Computed values

| formula | space group | method | remark | energy relative to the I-42m order [meV/atom] |
|---|---|---|---|---|
| MgCd3Te4 | Pc | vdW-DF-C09 | doubtful: it includes the strain energy of another functional's geometry | -0.386 |